Calculated properties

1. Tl2SrMnF6 (Pmmn): r²SCAN+U E_f -2.89 eV atom⁻¹